| crystal | symmetry | method | result |
|---|---|---|---|
| Cu2LaSi2 | I4/mmm, #139 | DFT-PBEsol | unit cell volume 166.9 Å³; number of formula units Z 2 |
| CdAu2SiTe4 | I-42m, #121 | DFT-HSE06 | volume of the conventional unit cell 492.4 Å³; number of atoms in the cell 16 |
| Au2ZnGeSe4 | I-4 | PET-OMAD-S+D3(BJ) (machine-learned potential) | cell volume 372.5 Å³; number of atoms in the cell 16 |
| In5Co2Zr2Hf2 | P2/m, #10 | DFT-r2SCAN | unit cell volume 220.8 Å³; number of formula units Z 1 |
| Ir3La3CsSi10 | Amm2, #38 | DFT-r2SCAN | cell volume (Z = 4) 1376 Å³ |
| Hg6S5Se | Pmm2, #25 | DFT-PBEsol | volume of the unit cell (Z = 1) 310.9 Å³ |
| VWHf2O8 | Cmmm, #65 | WC | volume of the unit cell (Z = 2) 280.7 Å³ |
| pentalithium aluminate (Li5AlO4) | I-42m, #121 | DFT-r2SCAN | conventional cell volume (Z = 2) 174.8 Å³ |
| V4MgCaO10 | Amm2, #38 | CHGNet 0.3.0 (machine-learned potential) | volume of the unit cell 452.1 Å³; number of atoms in the cell 32; volume per atom 14.13 Å³ |
| Ni3CuAl2 | P3m1 | DFT-HSE06 | conventional cell volume 71.96 Å³; number of atoms in the cell 6; volume per atom 11.99 Å³ |
| stannic oxide (SnO2) | C2/c, #15 | DFT (LDA) | cell volume (Z = 8) 373.8 Å³ |
| AgAsSe | Pnma, #62 | r2SCAN+rVV10 | unit cell volume (Z = 4) 301.1 Å³ |